Computed values

[PBEsol] CoAgTe4 (P2/m), at 1 GPa: lowest zone-center optical phonon frequency (negative if imaginary) = 66.66 cm-1
[HSE06] SrAgSn (No. 194): lowest zone-center optical phonon frequency (negative if imaginary) = 29.22 cm-1
[MACE-MPA-0 (machine-learned potential)] VRuPtAu (No. 47), (100)-plane biaxial strain: +3%: lowest zone-center optical phonon frequency (negative if imaginary) = -60.34 cm-1
[HSE06] MnNi2Al (Fm-3m): lowest zone-center optical phonon frequency (negative if imaginary) = 222.9 cm-1